DFT results

At the r2SCAN+rVV10 level, K2TlGa3I6 in C2/m shows an energy above the ground-state hull of 110 meV per atom, an E_coh per atom of 2.64 eV/atom, a density of 4.49 g/cc and a formation energy per atom including spin-orbit coupling of -0.776 eV/atom.

According to r2SCAN meta-GGA, Ga2AlB2P5 in R3m (-2% uniaxial deformation along [0001]) has a mean transverse strain ε_trans of 0.416 %.

According to r2SCAN+U, the (100) Dy2Mo2O7 surface in I4_1/a (outermost layer a half-occupied layer of O, subsurface a half-occupied layer of DyMo, a half-occupied layer of O and DyMoO3) (remark: 4f levels left out) has a tensile surface stress τ averaged over in-plane directions of 1.5 N/m.

According to HSE06 hybrid DFT, Rb2Pt(OH)6 in R-3 has a computed Eg of 4.26 eV.

At the r2SCAN meta-GGA level, Fe2Ge in P-3m1 shows a maximum local moment m_max of 2.86 μB, a saturation magnetic polarisation Js of 1.46 T, a modulus of the electron spin polarization P(EF) of 44 % and an energetic preference for ferromagnetism over the lowest-lying alternative ordering of 29 meV per magnetic atom.

At the r2SCAN+rVV10 level, GeBPO5 in P2_1/c shows an average volume per atom of 12.0 A^3/atom.

According to r2SCAN meta-GGA, Ca2MgAu3Al4 in P-4m2 has an electronic density of states at the Fermi level N(EF) of 0.48 per eV per atom.

At the HSE06 with spin-orbit coupling level, LiCa7Y2BiS4F16 in I4mm shows a proportion of Rashba-type spin texture at the CB edge calculated with HSE06 of 63 %, a uniaxial spin fraction at the CB edge (HSE06) of 98 %, an overall single-axis fraction of the CBM spin texture (HSE06) of 50 %, a valley splitting at the valence band maximum (HSE06) of 0.000 meV and an Eg^dir − Eg (HSE06+SOC) of 0.10 eV.

At the r2SCAN+DMFT at 600 K with J = 1.05 eV and a fixed double counting level, hexagonal Fe3Ge (j: 1.05, double counting: fixed, bands: r2scan, kelvin: 600) shows a relative change in ρ at one-tenth of the assumed scattering rate of 3 %, a DMFT power factor in the paramagnetic state at 600 K of 0.2 μW/(cm K²) and an electronic thermal conductivity κe in the paramagnetic state at 600 K from DMFT of 10.0 W/(m·K).

At the r2SCAN meta-GGA level, SrScO(BO3) in Pnma shows a C44 of 18.2 GPa, a C55 of 78.4 GPa and a C66 of 30.3 GPa.

At the r2SCAN meta-GGA level, YAg4Ga2 in Cmmm shows a Vzz at the Y nucleus of 3.86 ×10²¹ V/m², a (Vxx − Vyy)/Vzz at the Y site of 0.20, a Vzz at the Ga nucleus of -1.35 ×10²¹ V/m², a (Vxx − Vyy)/Vzz at the Ga site of 0.99, a magnitude of the Ga quadrupole coupling constant of 5.59 MHz and a Ga NQR frequency ν_NQR (highest line) of 3.22 MHz.

According to r2SCAN meta-GGA, BaMgAgAs2 in I-4m2 has an avg. Im ε_inter for λ from 800 to 2500 nm of 8.7.

At the r2SCAN and r2SCAN+rVV10 level, rhombohedral CsGeBr3 in R3m shows a largest component of the Pockels tensor of 47.0 pm/V, a (n³r)_max of 536 pm/V and a highest n³r normalized by the relative permittivity in the field direction of 37.9 pm/V.

According to r2SCAN meta-GGA, Ce2Pt3ZnSi4 in P-4m2 has a magnetic moment of 0.00 μ_B/atom.

According to HSE06 + spin-orbit coupling, a Mg0.8125Zn0.1875S/gallium phosphide heterostructure, (110) orientation, at the in-plane lattice constant of Al0.875Ga0.125P (remark: this method failed a lab check: barrier for electrons) has a ΔEc (second layer relative to the first layer) of -0.181 eV.

According to r2SCAN+U+rVV10, ordered VBr2.5Cl0.5 in P1 has an electron m* at 5° relative to [011] of 6.3 m_0 and an electron m* at 5° relative to [01−1] of 12 m_0.

At the r2SCAN meta-GGA level, La6CoGe2S14 in P3 shows a computed lowest direct bandgap of 1.39 eV.

According to GGA-PBEsol, ZrZn2Sb in I-4m2 has a unit-cell edge length a of 3.976 angstrom, a lattice parameter c of 9.173 angstrom, a density of 7.873 g/cc and an average distance from each atom to its closest neighbor of 2.811 angstrom.

At the r2SCAN meta-GGA level, La2MgNi3Ga4 in P-4m2 shows a Bader partial charge averaged over La sites of 1.48 e, a Bader partial charge averaged over Mg sites of 1.48 e, a Bader partial charge averaged over Ni sites of -0.75 e and a Bader partial charge averaged over Ga sites of -0.54 e.

At the r2SCAN meta-GGA level, a random alloy of Hf0.95Sn0.05O2 in P21/c shows a ΔH_mix of 7.9 meV per atom, a regular-solution coefficient of the mixing energy of 0.496 eV per shared site, a density of 9.95 g/cc and an excess volume relative to Vegard's law of -0.2 %.

According to r2SCAN with HSE06 band edges, a substitutional selenium impurity at the phosphorus site (Se_P) in BaSi2P2 in P4_2mc (at the defect's most favorable μ limit) has a defect formation energy ΔHD,q (q = +1, EF = EV) of 0.68 eV, a defect formation energy ΔHD,q (q = 0, EF = EV) of 1.98 eV and a defect formation energy ΔHD,q (q = -1, EF = EV) of 3.59 eV.

According to r2SCAN meta-GGA, Ta4MnFe in P4/nmm has a formation enthalpy of 0.00 eV/atom.

According to HSE06 hybrid DFT, KNaCu2Se2 in P-3m1 (-2% biaxial strain in the (0001) plane) (remark: without LO-TO splitting) has a highest phonon wavenumber at q = 0 (without LO–TO splitting) of 221 cm-1.

At the r2SCAN shifted to the HSE06 gap level, Na3Ce2InS6 in C2/m shows a refractive index at 589 nm normal to the ab plane of 2.10, a refractive index along the b axis at 589 nm of 2.22 and a refractive index n along [100] at λ = 589 nm of 2.22.

According to r2SCAN+rVV10, a film of P-3m1 Ge2As2Te5 (0001) on R-3c alumina (0001) has a work of separation per unit area of 0.491 J/m2, a shortest nearest-neighbour distance across the interface of 2.92 angstrom and a dipole potential step across the interface of -0.946 eV.

At the r2SCAN+rVV10 level, Cs5Tl2Br12 in P-1 shows an energy above the ground-state hull of 109 meV per atom, an E_coh per atom of 2.67 eV/atom, a density of 4.23 g/cc and a formation energy per atom including spin-orbit coupling of -1.281 eV/atom.

According to GGA-PBEsol, Rb5LiO6 in Imm2 has an effective mass of electrons of 0.69 m_0.

At the r2SCAN meta-GGA level, CaMg2CrN4 in Pmn2_1 shows a largest component of the Pockels tensor of 1.83 pm/V, a (n³r)_max of 23.4 pm/V and a highest n³r normalized by the relative permittivity in the field direction of 1.81 pm/V.

According to r2SCAN+rVV10, Rb3AsSe4 in Pnma has a mean Bader atomic volume of rubidium of 29.3 Å^3, a mean Bader atomic volume of arsenic of 17.7 Å^3 and a mean Bader atomic volume of selenium of 41.2 Å^3.

According to r2SCAN meta-GGA, UPdSb2 in P4/nmm (remark: not the ground state; doubtful) has an average volume per atom of 23.8 A^3/atom.

At the r2SCAN meta-GGA level, Ce2O2Te in I4/mmm shows a C11 of 156 GPa, a C12 of 38.5 GPa, a C13 of 38.4 GPa, a C33 of 105 GPa, a C44 of 21.5 GPa and a C66 of 53.7 GPa.

At the r2SCAN+rVV10 with HSE06 band edges level, P-43m copper niobium sulfide (110) covered by P4_2/n Hf3Ge (110) (remark: this method failed a lab check: a barrier's change between two metals on one substrate) shows a Schottky barrier height for electrons of 0.645 eV and a Schottky barrier height for holes of 1.93 eV.